Calculated properties

crystal  symmetry  case  theory  result
Mg2CaSr3Ba2Si4O16  P3m1, trigonal  -  HSE06  electronic contribution to the dielectric constant 3.07; refractive index (RI) 1.75; linear birefringence 0.038; electronic zero-frequency reflectivity R(0) 0.075; optical polarizability 35.2 Å³ per formula unit
MnNiP  P-62m  -  r²SCAN  single-axis rms displacement u_rms (Mn, 298 K) 0.076 Å; single-axis rms displacement u_rms (Ni, 298 K) 0.071 Å; single-axis rms displacement u_rms (P, 298 K) 0.068 Å
CsTa3O12Se2  P-3m1, trigonal  -  r²SCAN0  ΔH_f -2.33 eV per atom
Sn3GaIn  P2_1/m, monoclinic  -  r²SCAN  resistivity–mean free path product along the worst axis 17.2 ×10⁻¹⁶ Ω m²
BaMg2V2O8  R-3  at 300 K  r²SCAN  frequency at which the normalised accumulated lattice thermal conductivity reaches 50% 69 1/cm; frequency at which the normalised accumulated lattice thermal conductivity reaches 90% 332 1/cm
Pd8SiBi2  C2/m, monoclinic  -  r²SCAN  bandwidth of hyperbolic dispersion 0.00 eV; interband ε_2 averaged over 800–2500 nm 39
YCu3P2  P-3m1  -  HSE06  calculated energy gap 0.00 eV
AgRb3Se2  R-3c, rhombohedral  -  r²SCAN+rVV10  ΔE_hull 1 meV per atom; energy of cohesion 2.87 eV per atom; density 3.75 g/cm3